| Crystal | Space group | Theory | Net moment [μB/formula unit] |
|---|---|---|---|
| YScO3 | Pnma | DFT-HSE06 | 0.00 |